Simulation summary

TaWC₂ (C2/m) was studied in PET-MAD-S 1.6 (machine-learned potential), where its unit-cell volume equals 172.1 Å³ and its number of formula units Z equals 4.
Within PET-OMat-S (machine-learned potential), cubic Laves phase HfZn₂ is found to have a unit cell volume of 396.6 Å³, a number of formula units Z of 8 and a volume per atom of 16.52 Å³.
tungstenite (WS₂) (P6₃/mmc) was studied in GFN1-xTB (tight binding) (remark: doubtful: it relaxed to a cell whose proportions differ from the given one's by over 8%), where its conventional cell volume (Z = 2) equals 102.5 Å³.
Within DFT-LDA, Zr₄Al₅B₃ (P6̄m2) is found to have a volume of the conventional unit cell (Z = 1) of 174.3 Å³.
Within Stillinger-Weber (force field), hexagonal CdTe is found to have a unit cell volume (4 atoms) of 135.9 Å³ and a volume per atom of 33.97 Å³.
Within PET-MAD-S 1.6 (machine-learned potential), NiCu₂O₄ (I4₁/a) is found to have a cell volume of 267.6 Å³ and a number of atoms in the cell of 28.
NaAg₂AsO₄ (I4̄2m) was studied in r2SCAN meta-GGA, where its conventional cell volume (Z = 2) equals 240.5 Å³ and its volume per atom equals 15.03 Å³.
Ca₄HfN₄ (Cmcm) was studied in r2SCAN meta-GGA, where its unit cell volume (Z = 4) equals 610.9 Å³ and its volume per atom equals 16.97 Å³.